Simulation summary

At the LDA level, NaLiTa2O6 (Pmm2) shows a cell volume (10 atoms) of 121.2 Å³. At the r²SCAN level, HfMn (Fd-3m, No. 227) shows a cell volume (96 atoms) of 1686 Å³. At the PBEsol level, YAuC2 (Amm2, No. 38) (remark: doubtful: it relaxed to a cell whose proportions differ from the given one's by over 8%) shows a cell volume (8 atoms) of 112.5 Å³ and a volume per atom of 14.06 Å³. At the optB88-vdW level, Cs4Au2PBi (Amm2, No. 38) shows a cell volume (16 atoms) of 626.3 Å³. At the LAK level, Pb2Cd3SnSe6 (P3m1) shows a cell volume (12 atoms) of 330.5 Å³. At the r2SCAN+rVV10 level, ScAlZrSe5 (C2/m) shows a cell volume of 815.7 Å³, a number of atoms in the cell of 32 and a volume per atom of 25.49 Å³. According to r2SCAN+D4, TaI3F6 (P1, No. 1) has a cell volume of 249.5 Å³ and a number of atoms in the cell of 10. At the r²SCAN level, Mg5Au4 (P63/mcm) shows a cell volume of 327.8 Å³ and a number of formula units Z of 2. According to LDA, rock-salt BaS (Fm-3m) has a cell volume of 248.1 Å³ and a number of formula units Z of 4. According to PET-OMat-S (machine-learned potential), HfSbBi (P4/nmm, No. 129) has a cell volume (6 atoms) of 158.4 Å³. At the r²SCAN level, Ba2SrCaAg (P4/mmm) shows a cell volume of 258.6 Å³ and a number of formula units Z of 1. According to r²SCAN, ScCdAlO4 (R3m, No. 160) has a cell volume (hexagonal axes, Z = 3) of 247.5 Å³ and a volume per atom of 11.79 Å³.